First-principles data

Cs2LiAl3F12 in R-3m (at 300 K) was studied in DFT-r2SCAN, where its lattice component of thermal conductivity (κl) equals 1.9 W/(m·K), its lattice thermal conductivity κl in the absence of isotopic disorder equals 1.9 W/(m·K), its lattice thermal conductivity at a crystallite size of 100 nm equals 1.8 W/(m·K), its phonon thermal diffusivity equals 0.79 mm²/s, its isochoric volumetric heat capacity equals 2.42 MJ/(m³ K) and its heat-capacity-weighted phonon–phonon linewidth in per cent of frequency equals 3.7. Within DFT-r2SCAN, Sc8IrPd2 in No. 12 is found to have a bulk modulus B0 of 88 GPa. TiSnSSe3 in Cm was studied in MACE-MPA-0 (machine-learned potential) (remark: doubtful: it includes the strain energy of another functional's geometry), where its ΔEf equals -0.71 eV atom⁻¹. Within DFT (LDA), MgCdSi2P4 in No. 82 (remark: doubtful: it includes the strain energy of another functional's geometry) is found to have an excess enthalpy over a mechanical mixture of I-42d CdSiP2 and I-42d MgSiP2 of -2.386 meV per atom. ZrTiV2Pd12 in No. 139 was studied in PBEsol+DMFT, where its largest screened d-shell local moment in the paramagnetic phase equals 1.914 μ_B, its largest instantaneous d-electron local moment equals 2.521 μ_B and its quasi-particle mass in units of the bare band mass equals 2.711. Within DFT-r2SCAN, Nb2W2Mo3 in No. 12 is found to have a ΔEf of -0.08 eV atom⁻¹. Within r2SCAN+U, CsUF5 in No. 74 is found to have a zz component of the Cs electric-field-gradient tensor in its principal axis system of -6.12 ×10²¹ V/m², an EFG asymmetry (Cs) of 0.60, an absolute value of eQV_zz/h at the cesium nucleus of 0.507 MHz and a highest Cs NQR frequency of 0.105 MHz. A neutral Sb antisite on the Se site (site 1 of 4) in TlSbSe2 in No. 1 (32-atom cell, from the pure elements) was studied in DFT-r2SCAN (remark: doubtful: it includes the strain energy of another functional's geometry), where its E_f equals 1.61 eV. Rb3Ag2Br7 in No. 139 was studied in r2SCAN+rVV10, where its ħω_p equals 2.38 eV, its vF,rms equals 6.26 ×10⁵ m/s, its ρλ equals 54.6 ×10⁻¹⁶ Ω m², its minimum unscreened plasma frequency equals 0.29 eV, its largest principal value of ωp equals 2.91 eV and its resistivity scaling figure of merit ρλ for the best axis equals 36.6 ×10⁻¹⁶ Ω m². Within DFT-r2SCAN, Ta3MnRu4 in No. 47 is found to have a net magnetization of 0.015 T and a spin polarisation P(EF) of 12 %. Within r2SCAN+rVV10 with HSE06 band edges, a S self-interstitial in titanium(IV) sulfide (TiS2) in No. 166 is found to have a transition level ε(2+/0) measured from the VBM of 0.38 eV and a transition level ε(2+/0) measured down from the CBM of 0.28 eV. Within r2SCAN with HSE06 band edges, interstitial Ag in Ag6Mo10O33 in P-1 (in equilibrium with the phases into which the crystal would decompose) (remark: further charges may be stable) is found to have a formation energy at the VBM for charge state +1 of -1.44 eV and a formation energy at the VBM for charge state 0 of 0.98 eV. Nb3CrGaN in No. 198 (double counting: fixed, bands: r2scan, kelvin: 600) was studied in r2SCAN+DMFT at 600 K with a fixed double counting, where its proportion of states on the magnetic ions at the poorer edge of the DMFT band gap, defined as 0 if the gap is absent or set by a broad band equals 0.00 %. InGa2P2Sb in No. 44 (-2.25% uniaxial strain along [010], other dimensions held) was studied in DFT-r2SCAN, where its lowest zone-center optical phonon frequency (negative if imaginary) equals 48.06 cm-1. HfMoO5 in No. 62 was studied in HSE06+D3, where its ΔEf equals -2.58 eV atom⁻¹. Ba3Ta2O8 in No. 166 was studied in DFT-r2SCAN, where its lowest zone-center optical phonon frequency (negative if imaginary) equals -49.51 cm-1, its direction-averaged optical dielectric constant equals 3.460, its direction-averaged n(0) equals 1.860 and its double refraction (ne − no) equals 0.031.